First-principles data

formula & symmetry & method & computed widest gap in the density of states around EF [eV] & computed energy separation between the highest filled and lowest empty states [eV] \\
\hline
ordered In0.75Ga0.25P0.5Sb0.5 & P1, No. 1 & HSE06 & 0.242 & 0.242 \\